Formula, Symmetry, Theory, Result
Ac3SnS3, C2, r²SCAN+rVV10, conventional cell volume (Z = 4) 804.2 Å³
WAlBiO₆, "Pna2₁, no. 33", r²SCAN, volume of the conventional unit cell 419.8 Å³; number of atoms in the cell 36; volume per atom 11.66 Å³
AgCoTi₆, "I4/mmm, no. 139", GGA-PBEsol, cell volume 247.8 Å³; number of formula units Z 2
MoVSe₃Te, "P3m1, no. 156", r²SCAN+rVV10, unit-cell volume (6 atoms) 130.7 Å³
cadmium hydroxychloride, "P6₃mc, no. 186", HSE06+D3, unit cell volume (Z = 2) 117.0 Å³; volume per atom 14.63 Å³
cubic rubidium germanium bromide, "Pm3̄m, no. 221", r²SCAN, unit cell volume 166.3 Å³; number of atoms in the cell 5; volume per atom 33.26 Å³
niobium diarsenide, "C2/m, no. 12", N12, unit cell volume 206.1 Å³; number of atoms in the cell 12; volume per atom 17.18 Å³
Ca2Au3InAl2Ga2, I212121, PET-OMat-S (machine-learned potential), unit cell volume 853.9 Å³; number of formula units Z 4